Calculated properties

Cu2TeCl6 (space group R-3) was studied in r²SCAN+rVV10, where its distance to the convex hull equals 63 meV/atom, its E_coh equals 2.77 eV/atom, its crystallographic density Dx equals 3.67 g/cm3 and its E_form (SOC) equals -0.694 eV/atom. GeS2 (space group P42/nmc) (+2.4% shear strain between [100] and [001]) was studied in HSE06+D3(BJ), where its calculated direct band gap equals 2.548 eV.